Computed values

YAl3Se6 (P-31c) / r2SCAN+U ΔSCF, scaled to measurement / est. first 4f-to-5d transition energy of Ce(III) in absorption: 2.86 eV